First-principles data

formula; symmetry; method; calculated excess of the optical onset over the energy gap [eV]; direct absorption onset at α = 10 μm⁻¹ [eV]; coefficient of direct absorption for 589 nm light [per μm]
InAl2Br8; C2/m; r2SCAN+rVV10 shifted to the HSE06 gap; 0.08; 0.99; 0.00